## tetragonal TlInTe2 [I4/mcm]
HSE results
n-type Fermi surface complexity factor Nv*K* from HSE06: 4.7
minimum eigenvalue of the electron effective mass tensor at the HSE06 level: 0.29 m₀
largest principal electron effective mass (HSE06): 0.33 m₀
min[E_CB2(k) − E_CB1(k)] for k near the CBM (HSE06): 0.85 eV
assured Fermi surface complexity factor for electrons from HSE06: 1.8
assured electron density-of-states effective mass (HSE06): 0.49 m₀

## calcite-type BInO3
HSE results
n-type Fermi surface complexity factor Nv*K* from HSE06: 1
minimum eigenvalue of the electron effective mass tensor at the HSE06 level: 0.40 m₀
largest principal electron effective mass (HSE06): 0.64 m₀
assured Fermi surface complexity factor for electrons from HSE06: 1
assured electron density-of-states effective mass (HSE06): 0.46 m₀
min[E_CB2(k) − E_CB1(k)] for k near the CBM (HSE06, up to 5 eV): 3.44 eV